First-principles data

Formula	Space group	Theory	Calculated energy gap [eV]	lab value
CsGaS2	C2	r2SCAN meta-GGA	3.0	-
bismuth	No. 141	r2SCAN+rVV10	0.0	Bi (phase not stated): band gap = 0.8 eV (monolayer, planar honeycomb bonded to SiC(0001), topologically nontrivial gap)